Calculated properties

* hafnium bismuth hydride HfBi2H (R3m): optB86b-vdW total spin moment per formula unit 0.00 μB
* CsCoO2 (Cmcm): r²SCAN+rVV10 total spin moment per formula unit 0.00 μB
* silicon carbide (SiC) (Cmc21): HSE06 hybrid DFT total spin moment per formula unit 0.00 μB